Simulation summary

* Pd₂AuSb in Fm3̄m: r²SCAN N(EF) including spin-orbit coupling 0.31 per eV per atom
* MgRh₂PdB in P4/mmm: r²SCAN average interband contribution to Im(ε) in the 800–2500 nm range 26
* Mg (0001) on top of YB-terminated YB₂ (112̄1): r2SCAN+rVV10 work of separation 1.76 J m-2, W_adh (upper limit 2 × metal surface energy) 1.33 J m-2, angle of contact 0 degrees, interfacial distance 1.72 angstrom
* Cr2RuS5 in P-1: r2SCAN+rVV10 theoretical density 4.74 g cm⁻³, signed distance to the hull of all other phases (positive above) 54 meV per atom, E_coh 4.58 eV per atom
* SrGdCuTe3 in Cmcm: r2SCAN+rVV10 shifted to the HSE06 gap real part of the refractive index for E ∥ a at 589 nm 3.33, refractive index along the b axis at 589 nm 3.27, index of refraction along c at a wavelength of 589 nm 3.46
* Rb₂Pt(CO₃)₂ in C2/m: r²SCAN hole effective mass along the b axis 1.1 m_e
* copper aluminate spinel: HSE06 calculated electronic band gap 2.8 eV
* Cs₃Au₂Br in Immm: r²SCAN softest optical mode frequency at q = 0 (negative if unstable) 24.89 cm⁻¹